First-principles data

We ran r2SCAN+rVV10 on BaBSe3 (space group P2_1/c, monoclinic) and found that its electron mass (along b) is 0.40 m_e, its electron mass (at 16° from a) is 3.4 m_e and its electron mass (at 16° from the normal to the ab plane) is 11 m_e.

We ran r2SCAN on Ba3CaRu2O9 (space group P-3m1) and found that its electron mass (in the ab plane) is 1.8 m_e and its electron mass (along c) is 4.3 m_e.